Simulation summary

Within r2SCAN+U, SrCoF5 (C2/c) is found to have a mean-field critical temperature of 138 K, a Curie–Weiss temperature of -143 K, a width of the magnon spectrum of 18 meV and a largest spin-wave velocity of 11 km/s. K₃GdNb₂O₈ (#164) was studied in r2SCAN, where its size of the Nb NMR quadrupolar coupling CQ equals 47.6 MHz and its highest ν_NQR(Nb) equals 7.94 MHz. Within HSE06, a B interstitial (Bᵢ) in α-NdB₃O₆ (remark: further charges may be stable; 4f levels left out) is found to have a trap depth Ec − Et (3+/+) of 4.47 eV, a trap depth Ec − Et (+/-) of 3.05 eV, a trap depth Ec − Et (-/2-) of 1.25 eV and a trap depth Ec − Et (2-/3-) of 1.16 eV. huanghoite-(Ce) (BaCe(CO₃)₂F) was studied in r2SCAN+U, where its E_f equals -2.79 eV/atom.